Computed values

crystal  symmetry  method  energy of formation [eV per atom]
Rb3AgF6  P21/c  r²SCAN  -2.32
Ca2HfOS3  Immm  r²SCAN  -2.43
Nb8Fe2PdSb4  I-42m  r²SCAN  -0.27
CaP4O11  P21/c  r²SCAN  -2.48